Calculated properties

- Ba2H3PO3(HPO3)2 in P1: r²SCAN unit cell volume 274.4 Å³, number of formula units Z 1
- CeFe2B6 in Immm: PBE unit cell volume (Z = 2) 161.1 Å³, volume per atom 8.950 Å³
- BaSCl in Immm, no. 71: r²SCAN+rVV10 unit cell volume 383.2 Å³, number of formula units Z 4
- Ca2N2I in C2/c, no. 15: PBEsol unit cell volume 387.7 Å³, number of atoms in the cell 20
- Cu2HgSiS4 in Pmn21: HSE06 unit cell volume 312.6 Å³, number of atoms in the cell 16, volume per atom 19.54 Å³
- V2B in I4/mcm, no. 140: PET-OMAD-S (machine-learned potential) unit cell volume 123.2 Å³, number of formula units Z 4
- MgLa2ZrO6 in R-3: PBEsol unit cell volume (hexagonal axes, Z = 3) 389.3 Å³, volume per atom 12.98 Å³
- SrIn2As2 in P6_3/mmc, no. 194: revTPSS unit cell volume (10 atoms) 283.2 Å³, volume per atom 28.32 Å³
- Ti2RuOs in Fm-3m, no. 225: r²SCAN unit cell volume (16 atoms) 232.3 Å³
- MnFeAu4Pd3 in Cm, no. 8: r²SCAN unit cell volume (18 atoms) 284.6 Å³, volume per atom 15.81 Å³
- Cs2NaVI6 in P-3m1: LDA unit cell volume 374.3 Å³, number of atoms in the cell 10
- Sc2Si4O11 in C2/c, no. 15: r²SCAN unit cell volume (Z = 8) 1554 Å³
- Mn(NH3)H2 in C2/m, no. 12: r²SCAN+rVV10 unit cell volume 288.4 Å³, number of formula units Z 4
- C11H9Cl2N3O in P-1, no. 2: r²SCAN+rVV10 unit cell volume 564.7 Å³, number of atoms in the cell 52
- GeSc2SeTe3 in Imm2, no. 44: PET-OMAD-S (machine-learned potential) unit cell volume (14 atoms) 372.3 Å³, volume per atom 26.59 Å³
- c-BP: PBEsol unit cell volume (Z = 4) 92.41 Å³
- YScO3 in P6_3/mmc, no. 194: r²SCAN+D3(BJ) unit cell volume (Z = 2) 134.0 Å³, volume per atom 13.40 Å³
- Sc2Zn3Si in Fmmm: PBEsol unit cell volume 783.7 Å³, number of formula units Z 8
- MgLiCuSnS4 in I-4, no. 82: HSE06 unit cell volume (16 atoms) 342.9 Å³
- Zr4NbC4 in I4/m: PET-OMat-S (machine-learned potential) unit cell volume 253.1 Å³, number of atoms in the cell 18, volume per atom 14.06 Å³
- AgTlS2 in C2/m, no. 12: PBEsol unit cell volume 159.1 Å³, number of formula units Z 2
- Sb2Se3 in C2/m: LDA unit cell volume 512.1 Å³, number of atoms in the cell 20
- Ti3Mo3AgCu in R3, no. 146: r²SCAN unit cell volume (hexagonal axes, 24 atoms) 372.0 Å³, volume per atom 15.50 Å³
- Sn2Ge2STe2Se in Pm, no. 6: r²SCAN+rVV10 unit cell volume 219.3 Å³, number of formula units Z 1
- ScMoBe4 in P6_3/mmc, no. 194: r²SCAN unit cell volume 277.7 Å³, number of atoms in the cell 24, volume per atom 11.57 Å³
- HfTi2CN2 in P3m1: r²SCAN unit cell volume (Z = 1) 62.82 Å³, volume per atom 10.47 Å³
- Tl3Sr2PaTe6 in C2/m, no. 12: r²SCAN+rVV10 unit cell volume (24 atoms) 881.8 Å³
- NbO2(NO3) in P2_1/m, no. 11: r²SCAN+rVV10 unit cell volume (14 atoms) 184.1 Å³, volume per atom 13.15 Å³
- Sr4NiCo3 in Pmm2, no. 25: PBEsol unit cell volume 197.0 Å³, number of formula units Z 1, volume per atom 24.62 Å³
- MgAl4Te7 in P1, no. 1: HSEsol unit cell volume (Z = 1) 377.2 Å³, volume per atom 31.43 Å³
- CuZr4S8 in F-43m, no. 216: r²SCAN unit cell volume 1132 Å³, number of formula units Z 4
- ScInLa2Se6 in Pm: HSE06 unit cell volume (Z = 1) 281.3 Å³